crystal, space group, case, method, remark, result
KAu3S2, P-3m1, -, r2SCAN+rVV10, -, "calculated smallest direct band-gap energy E_g,dir 2.08 eV; calculated energy gap including spin-orbit interaction 1.38 eV"
Zn3Se2S, Cc, "Se on Zn's site, site 4a at 0.0 0.24 0.51", r2SCAN with HSE06 band edges, further charges may be stable, unpaired-electron count n_unp at a net charge of +2 0.00; unpaired-electron count n_unp at a net charge of +1 1; unpaired-electron count n_unp at a net charge of 0 0.00; unpaired-electron count n_unp at a net charge of -2 0.00
C6H4CoN4O2, P212121, -, HSE06, -, calculated electronic band gap 3.79 eV
IrCuRb₂Cl₆, #164, -, r2SCAN+rVV10, -, basal-plane hole effective mass 15 m_0
Sc3Ag2Al, Cmmm, -, r2SCAN, -, N_3d(E_F) of Sc in states/(eV·Sc atom) 1.04; N_4d(E_F) of Ag in states/(eV·Ag atom) 0.081; N_3p(E_F) of Al in states/(eV·Al atom) 0.28
Tl₂LiGeCl₅, #36, -, r2SCAN+rVV10, -, absolute value of the nuclear quadrupole coupling constant of germanium 30.1 MHz; highest nuclear quadrupole resonance frequency of germanium 4.99 MHz
AlN(0001̄) with a NbGe₂ overlayer, -, -, r2SCAN with HSE06 band edges, this method failed its lab check, electron injection barrier 2.57 eV; hole injection barrier 3.04 eV
alpha-NbBiO₄, -, -, r2SCAN shifted to the HSE06 gap, -, long-wavelength index of refraction 2.28; electronic contribution to the dielectric constant 5.18; refractive index at 589 nm 2.35; long-wavelength Δn 0.039; optical anisotropy Δn (589 nm) 0.046; Abbe number 23